Calculated properties

At the MACE-MPA-0 (machine-learned potential) level, orthorhombic WTiO4 (space group Pmn2_1, orthorhombic) (remark: doubtful: it relaxed to a cell whose proportions differ from the given one's by over 8%) shows a cell volume of 139.1 Å³, a number of atoms in the cell of 12 and a volume per atom of 11.59 Å³. According to r²SCAN, orthorhombic Pd2In (space group Pnma, orthorhombic) has a cell volume of 199.1 Å³, a number of atoms in the cell of 12 and a volume per atom of 16.59 Å³. According to r²SCAN, monoclinic Zr3AsTe3 (space group P2_1/m, monoclinic) has a cell volume (Z = 2) of 370.2 Å³ and a volume per atom of 26.44 Å³. At the r2SCAN+rVV10 level, tetragonal LiMnSb (space group P4/nmm, tetragonal) shows a cell volume (Z = 2) of 123.4 Å³. At the r²SCAN level, orthorhombic W2Ir3B5 (space group Imm2, orthorhombic) shows a cell volume of 212.6 Å³ and a number of formula units Z of 2. According to r²SCAN, Ce2(CN2)3 (space group C2/m) has a cell volume (Z = 2) of 319.4 Å³. At the r²SCAN level, trigonal Cu2ScAlO4 (space group P3, trigonal) shows a cell volume of 904.8 Å³, a number of atoms in the cell of 80 and a volume per atom of 11.31 Å³. According to PET-OMat-S (machine-learned potential), tetragonal MoIr3Pt4 (space group I4/mmm, tetragonal) has a cell volume (16 atoms) of 242.3 Å³ and a volume per atom of 15.15 Å³. According to PBEsol, orthorhombic YSc5Rh3Pd3 (space group Imm2, orthorhombic) has a cell volume of 416.3 Å³ and a number of formula units Z of 2. According to LDA, orthorhombic Al3BSbAs3 (space group Amm2, orthorhombic) has a cell volume (Z = 2) of 339.2 Å³. According to PBEsol, tetragonal Pd2CuIn (space group I4/mmm, tetragonal) has a cell volume (8 atoms) of 119.5 Å³. According to r²SCAN, monoclinic PdPt3Si8 (space group C2/m, monoclinic) has a cell volume of 382.7 Å³, a number of atoms in the cell of 24 and a volume per atom of 15.94 Å³. At the PET-MAD-S 1.6 (machine-learned potential) level, InAuSb2 (space group R3m) shows a cell volume (hexagonal axes, Z = 3) of 381.0 Å³ and a volume per atom of 31.75 Å³. According to r²SCAN, tetragonal Pd6SnSb (space group P4/mmm, tetragonal) has a cell volume of 129.1 Å³ and a number of atoms in the cell of 8. At the PBE+D3(BJ) level, In9Al2GaTe3Se9 (space group P31m) shows a cell volume of 715.9 Å³ and a number of formula units Z of 1. According to r2SCAN+D3(BJ), orthorhombic Cu2SnTe3 (space group Imm2, orthorhombic) has a cell volume of 337.8 Å³ and a number of formula units Z of 2. At the r²SCAN level, orthorhombic Nd2CuInS5 (space group Pnma, orthorhombic) shows a cell volume (Z = 4) of 752.8 Å³. According to PET-OMAD-S (machine-learned potential), tetragonal Ta5WRu4 (space group P4/mmm, tetragonal) has a cell volume of 157.0 Å³ and a number of formula units Z of 1. According to r²SCAN, Yb2PdAuSb2 (space group P-4m2) has a cell volume (Z = 1) of 146.9 Å³. At the r²SCAN level, YPt4Al4 (space group P4/nmm) shows a cell volume of 299.0 Å³ and a number of formula units Z of 2. At the r²SCAN level, La2RuPd (space group Amm2) shows a cell volume (Z = 2) of 195.4 Å³. At the PBEsol level, Mg2STe (space group R3m) shows a cell volume (hexagonal axes, 12 atoms) of 330.5 Å³ and a volume per atom of 27.54 Å³. At the HSE12 level, orthorhombic YNi4Sn (space group Cmmm, orthorhombic) shows a cell volume (Z = 2) of 179.6 Å³. At the PBEsol level, hexagonal WMoCo6 (space group P-6m2, hexagonal) shows a cell volume (8 atoms) of 89.35 Å³. According to r²SCAN, orthorhombic VCr2C2 (space group Cmcm, orthorhombic) has a cell volume of 192.4 Å³ and a number of atoms in the cell of 20. According to r²SCAN, cubic La12Ni6Sn (space group Im-3, cubic) has a cell volume (Z = 2) of 1071 Å³ and a volume per atom of 28.19 Å³. According to MACE-MPA-0 (machine-learned potential), BaNb2O6 (space group C2/m) has a cell volume of 294.6 Å³ and a number of formula units Z of 2. At the HSE06 level, cubic Ba2TiTaO6 (space group Fm-3m, cubic) shows a cell volume (Z = 4) of 525.9 Å³ and a volume per atom of 13.15 Å³. At the r2SCAN+U+rVV10 level, trigonal Cr3SCl7 (space group P3m1, trigonal) shows a cell volume (11 atoms) of 235.9 Å³. At the GFN1-xTB (tight binding) level, orthorhombic Ga4PAs3 (space group Amm2, orthorhombic) shows a cell volume of 377.8 Å³, a number of formula units Z of 2 and a volume per atom of 23.61 Å³. At the r²SCAN level, orthorhombic Mn4FeCl10 (space group Pnnm, orthorhombic) shows a cell volume (30 atoms) of 654.0 Å³ and a volume per atom of 21.80 Å³. At the PBEsol level, rock-salt GaN (space group Fm-3m) shows a cell volume (8 atoms) of 75.29 Å³ and a volume per atom of 9.412 Å³.